Simulation summary

GGA-PBEsol run on Ba3Te2O9 (space group R-3m) finished: lowest optical phonon at the zone centre (negative if imaginary) = -119.0 cm⁻¹
MACE-MPA-0+D3(BJ) (machine-learned potential) run on InAlTe3 (space group C2/m) finished: lowest optical phonon at the zone centre (negative if imaginary) = 32.73 cm⁻¹